Computed values

Compound  Symmetry  Functional  Remark  Result  experimental value
Ca4AsTe2Cl  I4/mmm  r2SCAN  -  crystal density 3.634 g/cm^3; average nearest-neighbor distance ⟨d_NN⟩ 2.990 Å; lattice constant a 6.129 Å; c 12.79 Å; mean Te-site bond distance (CN = 6) 3.122 Å  -
Hf2In3C4  P63/mmc  r2SCAN  -  crystal density 9.28 g/cm^3; energy relative to competing phases 715 meV per atom; E_coh 5.36 eV atom⁻¹; DOS at E_F 0.16 per eV per atom  -
Th2TcMn3  R-3m  r2SCAN  -  crystal density 10.33 g/cm^3; energy relative to competing phases 23 meV per atom; E_coh 4.71 eV atom⁻¹; DOS at E_F 0.81 per eV per atom  -
a-Fe46B31Co13Ti10  -  r2SCAN  a learned potential made the glass  volumetric mass density 6.86 g/cm^3  -
Ca2NiRuO6  C2/m  r2SCAN+U  -  crystal density 4.95 g/cm^3  -
non-crystalline Se36Ge35Te29  -  r2SCAN+rVV10  a learned potential made the glass  mass per unit volume 4.840 g/cm^3; tensile modulus 20.032 GPa; ⟨CN⟩ 2.710; mean bond length 2.509 Å; formation energy relative to the pure elements -0.083 eV atom⁻¹  -
Ca4Sn2F  I4/mmm  r2SCAN  elastically unstable  crystal density 3.60 g/cm^3  -
Mo7CuCd2  C2/m  r2SCAN  -  crystal density 9.71 g/cm^3; energy relative to competing phases 81 meV per atom; E_coh 4.47 eV atom⁻¹; DOS at E_F 0.49 per eV per atom  -
Bi2ZnZrO6  P2_1/c  r2SCAN+rVV10  -  crystal density 7.83 g/cm^3; energy relative to competing phases 26 meV per atom; E_coh 5.11 eV atom⁻¹  -
SrFeIrAs2  I-4m2  r2SCAN  -  crystal density 8.10 g/cm^3  -
La4PdPt3P2As2O4  Fmm2  r2SCAN  -  crystal density 8.597 g/cm^3; average nearest-neighbor distance ⟨d_NN⟩ 2.404 Å; lattice constant a 8.438 Å; unit-cell parameter b 8.465 Å; c 16.48 Å; average bond length from Pd to its 4 closest atoms 2.474 Å  -
PbRhO3  Cmcm  r2SCAN  -  crystal density 9.66 g/cm^3; E_coh 4.35 eV atom⁻¹; DOS at E_F 0.469 per eV per atom  -
non-crystalline Ta2O5-HfO2-Nb2O5 (molar ratio 58.7:34.7:6.6)  -  r2SCAN+rVV10  a learned potential made the glass  mass per unit volume 7.692 g/cm^3; tensile modulus 95.355 GPa; mean coordination of the cations 5.804; mean bond length 1.993 Å; formation energy relative to the pure elements -3.132 eV atom⁻¹  -
In2PbI6  R3  r2SCAN  -  crystal density 5.142 g/cm^3; average nearest-neighbor distance ⟨d_NN⟩ 3.027 Å; lattice constant a 8.084 Å; c 20.51 Å; mean radius of the first coordination shell around the iodine site 3.146 Å  -
non-crystalline Se41Ge23Sb23Ga13  -  r2SCAN+rVV10  a learned potential made the glass  volumetric mass density 5.13 g/cm^3  -
wurtzite CuH  -  PBEsol  -  crystal density 6.878 g/cm^3; average nearest-neighbor distance ⟨d_NN⟩ 1.717 Å; lattice constant a 2.828 Å; c 4.500 Å; mean Cu-site bond distance (CN = 4) 1.718 Å  density 6.38 g/cm³ (wurtzite (B4)), a = 2.89, c = 4.61 Å (wurtzite, X-ray and neutron diffraction)
BiMn2O6  P-31m  r2SCAN+rVV10  -  crystal density 6.96 g/cm^3; energy relative to competing phases 3 meV per atom; E_coh 4.76 eV atom⁻¹; DOS at E_F 0.10 per eV per atom  -
amorphous Ge13Se65Te22  -  r2SCAN+rVV10  a learned potential made the glass  mass per unit volume 4.578 g/cm^3; tensile modulus 13.979 GPa; ⟨CN⟩ 2.303; mean bond length 2.466 Å; formation energy relative to the pure elements -0.021 eV atom⁻¹  -
YPSe3  P21  r2SCAN+rVV10  -  crystal density 4.68 g/cm^3; energy relative to competing phases 75 meV per atom; E_coh 4.28 eV atom⁻¹  -
non-crystalline SiO2-La2O3-Ta2O5 (molar ratio 63:28.1:8.9)  -  a learned potential  -  density (d) 4.861 g/cm^3; number density 67.957 atoms/nm³; average cation CN 5.617  -
SrLaAgSe3  Cmcm  r2SCAN+rVV10  elastically unstable  crystal density 5.81 g/cm^3  -
UMoC2  Pnma  r2SCAN  -  crystal density 11.72 g/cm^3; energy relative to competing phases -113 meV per atom; E_coh 6.96 eV atom⁻¹; DOS at E_F 0.61 per eV per atom  -
Ni3Pd  I4/mmm  r2SCAN  -  crystal density 9.99 g/cm^3  -
C4H8Cl3GaO  P21/m  r2SCAN+rVV10  -  crystal density 1.96 g/cm^3  -